Simulation summary

Calculations on tetragonal Sr2Ag3Zn4Al in P-4m2 with DFT (r2SCAN) yield a formation energy relative to the convex hull of 56 meV/atom, an E_coh per atom of 2.39 eV per atom, a total density of states (TDOS) at EF of 0.52 per eV per atom, a band value of the electronic specific heat coefficient of 12.4 mJ/(mol K²) and a crystal density of 6.10 g/cm3.
Calculations on monoclinic Zn5Ga7 in C2/m with DFT (r2SCAN) yield a formation energy relative to the convex hull of 100 meV/atom, an E_coh per atom of 2.17 eV per atom, a total density of states (TDOS) at EF of 0.31 per eV per atom, a band value of the electronic specific heat coefficient of 8.9 mJ/(mol K²) and a crystal density of 6.54 g/cm3.